First-principles data

Within r2SCAN+rVV10, monoclinic C15H5BBr6F2N2 [C2/c] is found to have a mean Bader atomic volume of carbon of 10.0 Å3, a mean Bader atomic volume of hydrogen of 7.2 Å3, a mean Bader atomic volume of boron of 1.2 Å3, a mean Bader atomic volume of nitrogen of 11.8 Å3, a mean Bader atomic volume of bromine of 36.3 Å3 and a mean Bader atomic volume of fluorine of 14.9 Å3.

Within r2SCAN+U+rVV10, CuCoBrCl3 [P1] is found to have a mean Bader atomic volume of copper of 13.1 Å3, a mean Bader atomic volume of cobalt of 12.3 Å3, a mean Bader atomic volume of bromine of 34.5 Å3 and a mean Bader atomic volume of chlorine of 29.6 Å3.

tetragonal MnPdCuAu [I-4m2] was studied in r2SCAN, where its mean Bader atomic volume of manganese equals 10.7 Å3, its mean Bader atomic volume of palladium equals 16.6 Å3, its mean Bader atomic volume of copper equals 11.9 Å3 and its mean Bader atomic volume of gold equals 19.2 Å3.

tetragonal Sc4NiRu3 [P4/mmm] was studied in r2SCAN, where its mean Bader atomic volume of scandium equals 10.2 Å3, its mean Bader atomic volume of nickel equals 18.9 Å3 and its mean Bader atomic volume of ruthenium equals 23.1 Å3.

Within r2SCAN+rVV10, monoclinic ThTe2Br2 [C2/m] is found to have a mean Bader atomic volume of thorium of 21.8 Å3, a mean Bader atomic volume of tellurium of 40.5 Å3 and a mean Bader atomic volume of bromine of 36.1 Å3.

Within r2SCAN+rVV10, orthorhombic RbCd2Cl5 [Cmcm] is found to have a mean Bader atomic volume of rubidium of 26.7 Å3, a mean Bader atomic volume of cadmium of 16.1 Å3 and a mean Bader atomic volume of chlorine of 30.0 Å3.

Within r2SCAN, Ba3Pt2In3 [Cmcm] is found to have a mean Bader atomic volume of barium of 29.8 Å3, a mean Bader atomic volume of platinum of 31.9 Å3 and a mean Bader atomic volume of indium of 31.2 Å3.

Within r2SCAN, Sc4MnZn [P-1] is found to have a mean Bader atomic volume of scandium of 16.3 Å3 and a mean Bader atomic volume of zinc of 31.3 Å3.

monoclinic CsH3PO3F [P2_1/c] was studied in r2SCAN+rVV10, where its mean Bader atomic volume of cesium equals 34.2 Å3, its mean Bader atomic volume of hydrogen equals 4.1 Å3, its mean Bader atomic volume of phosphorus equals 3.8 Å3, its mean Bader atomic volume of oxygen equals 17.6 Å3 and its mean Bader atomic volume of fluorine equals 16.8 Å3.

C13H7F6N5 [C2/c] was studied in r2SCAN+rVV10, where its mean Bader atomic volume of carbon equals 8.5 Å3, its mean Bader atomic volume of hydrogen equals 5.7 Å3, its mean Bader atomic volume of nitrogen equals 13.1 Å3 and its mean Bader atomic volume of fluorine equals 15.3 Å3.

tetragonal HfMnNiAl5 [I4mm] was studied in r2SCAN, where its mean Bader atomic volume of hafnium equals 17.0 Å3, its mean Bader atomic volume of manganese equals 17.4 Å3, its mean Bader atomic volume of nickel equals 19.2 Å3 and its mean Bader atomic volume of aluminum equals 13.0 Å3.

orthorhombic La5Ge2C2 [Pbam] was studied in r2SCAN, where its mean Bader atomic volume of lanthanum equals 25.5 Å3, its mean Bader atomic volume of germanium equals 35.6 Å3 and its mean Bader atomic volume of carbon equals 16.2 Å3.